DFT results

## Nb2CAs MAX phase, Va_Nb^{×} center, 32-atom simulation cell, with respect to the elemental phases
r2SCAN+rVV10 results
defect formation energy: 3.39 eV

## TiTaNbO6 (C2/m, No. 12), Va_Ta^{×} center (site 2 of 2), 36-atom simulation cell, with respect to the elemental phases
r2SCAN results
remark: doubtful: it includes the strain energy of another functional's geometry
defect formation energy: 2.61 eV

## α-quartz silicon dioxide (P3_121, No. 152), Li_i^{×} center, O-rich limit, 27-atom supercell
PBEsol results
defect formation energy: 1.32 eV

## silver indium diselenide (P4/nmm, No. 129), In_Ag^{×} center, 32-atom simulation cell, with respect to the elemental phases
PBE results
remark: doubtful: it includes the strain energy of another functional's geometry
defect formation energy: -0.89 eV

## full-Heusler LiPd2Ge, Va_Pd^{×} center, 32-atom simulation cell, with respect to the elemental phases
PET-OMat-S (machine-learned potential) results
defect formation energy: 0.94 eV

## ordered Cd0.5Hg0.5S (P3m1, No. 156), Va_S^{×} center (site 5 of 6), 36-atom simulation cell, with respect to the elemental phases
revPBE results
remark: doubtful: it includes the strain energy of another functional's geometry
defect formation energy: 1.20 eV

## Zn3SSeTe (P3m1), neutral S interstitial, 36-atom cell, from the pure elements
PET-OMat-S (machine-learned potential) results
defect formation energy: 1.30 eV

## Au2In3Sb (R3m), neutral Au vacancy (next to 7 In and 1 Sb), under +2% of biaxial strain in the (0001) plane (on the ordered crystal's own axes), 24-atom cell, from the pure elements
PET-MAD-S 1.6 (machine-learned potential) results
defect formation energy: 0.80 eV

## PbGe3 (P-4m2), neutral Pb vacancy, 32-atom cell, Ge-rich
SevenNet-l3i5 (machine-learned potential) results
defect formation energy: 1.11 eV

## CsCl-type LuIr, Va_Ir^{×} center, Ir-rich limit, 32-atom supercell
r2SCAN results
defect formation energy: 1.57 eV